Simulation summary

Ba2Hg3S2 in P4/nmm (start: r²SCAN) was studied in G0W0@r2SCAN, where its inelastic mean free path of electrons at 5 eV by G0W0 equals 2.3 nm.